compound, symmetry, system, method, remark, result
tetragonal SnCGe2, #115, lattice fixed to that of SnSiGe2, DFT (PBEsol), -, DOS within ~0.2 eV of E_F 0.498 states/eV per atom
orthorhombic Ca4GaSnN2, #38, -, DFT (r2SCAN), -, N(E_F) 0.20 per eV per atom
Aurivillius-phase BaBi2Nb2O9, -, hole carriers, HSE06+SOC, -, (S²σ/τ)_max at T = 300 K 7.8 ×10¹⁰ W/(m K² s); (S²σ/τ)_max at T = 600 K 16 ×10¹⁰ W/(m K² s); (S²σ/τ)_max at T = 900 K 24 ×10¹⁰ W/(m K² s)
hexagonal CsMo3Se3, #176, electrons as charge carriers, r2SCAN+SOC, "The undoped crystal's own electrons and holes change the coefficient by 10 μV/K or more up to 10²⁰ per cm³ at 300 K, up to 10²⁰ at 600 K and up to 10²¹ at 900 K, and the second set's often at heavier doping and lower temperature too. Those values hang on the gap, and on giving electrons and holes the same relaxation time. r2SCAN usually makes a gap too narrow. HSE06 gives these bands a gap of 0.02 eV", (S²σ/τ)_max at T = 600 K 1.0 ×10¹⁰ W/(m K² s); (S²σ/τ)_max at T = 900 K 1.5 ×10¹⁰ W/(m K² s)
monoclinic LuRuO4, #14, -, DFT (r2SCAN), -, dE_g/dP -2.5 meV/GPa; calculated bandgap volume deformation potential α_V 0.44 eV; calculated change in the smallest direct energy gap per unit volumetric strain 0.76 eV; log-log slope of magnetic moment versus volume 0.35; bulk modulus of elasticity 172 GPa
monoclinic NiRhZn4, #12, -, DFT (r2SCAN), -, unscreened Drude plasma frequency ħω_p 6.19 eV; unscreened plasma energy (minimum over polarisation directions) 4.56 eV; lowest plasmon frequency 14.56 eV; negative of the ratio of the real to the imaginary part of the permittivity at 633 nm 0.38; α_s (opaque sample) 36 %; visible light transmission (VLT) through a 10 nm film 32 %
hexagonal Gd2O3, #164, (10-10) plane strained biaxially by -1.2%, hybrid DFT (HSE06), -, minimum optical phonon frequency ω_min at the Γ point (imaginary modes negative) 105.6 cm-1
tetragonal LaRuBN, #129, -, DFT (r2SCAN), -, ε_2 at 3 eV excluding the intraband (Drude) term 12; ε_2 at 5 eV excluding the intraband (Drude) term 6.0
hexagonal VNi6Cu2, #189, -, DFT (r2SCAN), -, V_zz at the V nucleus 0.58 ×10²¹ V/m²; EFG asymmetry (V) 0.00; magnitude of the V quadrupole coupling constant 0.730 MHz; maximum vanadium nuclear quadrupole resonance (NQR) frequency 0.157 MHz; V_zz at the Cu nucleus 0.34 ×10²¹ V/m²; EFG asymmetry (Cu) 0.00
tetragonal CaZnSbF, #129, -, DFT (r2SCAN), -, m_e* 0.20 m₀
C15H17ClN2, P-1, -, r2SCAN+rVV10 shifted to the HSE06 gap, -, direct absorption onset at α = 1 μm⁻¹ 4.53 eV; calculated onset–gap separation (E_onset − E_gap) 0.11 eV; direct absorption onset at α = 10 μm⁻¹ 4.64 eV; direct optical absorption coefficient α at λ = 589 nm 0.00 per μm; maximum theoretical PV efficiency for a 0.5-micrometer-thick absorber (direct absorption only) 0.0 %
chalcopyrite BeGeN2, -, -, DFT (r2SCAN), -, energy above the ground-state hull 0.0 meV atom⁻¹; cohesive energy 5.07 eV atom⁻¹; density 4.95 g/cm^3
triclinic LiBeBO3, #2, at T = 600 K, DFT (r2SCAN), -, lattice thermal conductivity κ_L 9.2 W/m-K; lattice thermal conductivity κ_l in the absence of isotopic disorder 9.4 W/m-K; lattice thermal conductivity at a grain size of 100 nm 7.1 W/m-K; phonon thermal diffusivity 2.3 mm²/s; isochoric heat capacity per unit volume 4.04 MJ/(m³ K); heat-capacity-weighted anharmonic linewidth (% of frequency) 3.1
rhombohedral BaGa2I6, #146, -, r2SCAN+rVV10, -, mean energy of the filled iodine 5p states measured from the valence band edge -1.58 eV
orthorhombic Li8Sb2S, #71, -, DFT (r2SCAN), -, shortest Li–S bond length 2.41 Å; NN Li–Li separation 2.68 Å; shortest Li–Sb bond length 2.81 Å
CuCo3Al2, P4/mmm, -, DFT (r2SCAN), doubtful: it relaxed to a cell whose proportions differ from the given one's by over 8%, ΔH_f -0.23 eV atom⁻¹